Computed values

[r2SCAN+rVV10] tetragonal Na3B3OBr [I4/mmm]: magnetic moment per formula unit = 0.00 μB
[DFT-r2SCAN] CsPuO4 [P4/mbm]: magnetic moment per formula unit = 0.00 μB
[DFT-r2SCAN] chalcopyrite GaAgTe2: net magnetic moment = 0.00 μB/formula unit
[DFT-r2SCAN] monoclinic Al16AgO24 [C2/m]: magnetic moment = 0.00 μB/formula unit
[r2SCAN+U] Na2LiCeI6 [R3]: net moment = 1.0 μB/formula unit
[DFT-r2SCAN] monoclinic Ni3FeCa2O8 [Pc] (remark: another spin order may be lower): net magnetic moment = 8.01 μB per formula unit
[r2SCAN+U+rVV10] hexagonal VLiCl3 [P6_322]: net moment = 0.00 μB per formula unit
[DFT-r2SCAN] cubic Be2RuSi [Fm-3m]: net moment per formula unit = 0.00 μB
[r2SCAN+rVV10] Mg3Hg2Se5 [I-4m2]: total magnetic moment = 0.00 μB per formula unit
[r2SCAN+U] tetragonal Zr2Fe2Ca3SiO12 [I4_1/acd]: net moment = 0.00 μB/formula unit
[DFT-r2SCAN] monoclinic BiCoY4 [C2/c]: magnetic moment = 0.01 μB per formula unit
[DFT-r2SCAN] rhombohedral Mn2Ba3Se8 [R-3m] (remark: another spin order may be lower): magnetic moment per formula unit = 4.04 μB
[r2SCAN+rVV10] rhombohedral AgNaAs2Te4 [R-3m]: net magnetic moment = 0.00 μB per formula unit
[DFT-r2SCAN] monoclinic KN2 [C2/m]: total magnetic moment per formula unit = 0.00 μB
[r2SCANh] triclinic CdHg3Mg8S12 [P1]: total magnetic moment = 0.00 μB/formula unit
[r2SCAN+D4] ScSb3Te6 [R-3m]: total spin moment per formula unit = 0.00 μB
[DFT-r2SCAN] Rb2CuF5 [P4/mmm] (remark: not the ground state): magnetic moment per formula unit = 1.97 μB
[DFT-r2SCAN] orthorhombic Rh2Co2Sr3 [Immm]: net moment = 0.00 μB/formula unit
[DFT-HSE06] BiCrF6 [R-3] (remark: doubtful: it relaxed to a cell whose proportions differ from the given one's by over 8%): total magnetic moment = 3.00 μB per formula unit
[DFT-r2SCAN] Ta2Os5Ga2 [Cmcm]: net moment = 0.00 μB/formula unit
[DFT-r2SCAN] CsBa2La4Al3Ti2Ta2O22 [P21/c]: magnetic moment = 0.00 μB per formula unit
[DFT-r2SCAN] tetragonal ZrCuBa2N3 [P4/nmm]: magnetic moment = 0.00 μB per formula unit
[r2SCAN+rVV10] Ba11Te3S6F4 [R-3m]: net moment per formula unit = 0.00 μB
[DFT-r2SCAN] monoclinic Ti6C3N2H [C2/m]: net moment = 0.00 μB/formula unit
[DFT-r2SCAN] monoclinic Hf6MgSc2 [C2/m]: total spin moment = 0.00 μB/formula unit
[DFT-HSE06] Al4Rh2O9 [P-3c1]: total spin moment = 0.00 μB/formula unit
[DFT-r2SCAN] cubic Au7PS6 [P2_13]: total spin moment = 0.00 μB per formula unit
[DFT-PBEsol] hexagonal AuTa5C4 [P6_3/mmc]: magnetic moment per formula unit = 0.00 μB
[DFT-r2SCAN] monoclinic VSnO2 [C2/m] (remark: the magnetic order is undecided): net magnetic moment = 2.0 μB/formula unit
[DFT-r2SCAN] HgB18As4P16 [P-42m]: net magnetic moment = 0.00 μB per formula unit
[DFT-PBEsol] Fe6GaSn [P4/mmm] (remark: another spin order may be lower): net magnetic moment = 13.43 μB per formula unit
[DFT-r2SCAN] CsPt2Al [I-42d]: net moment per formula unit = 0.00 μB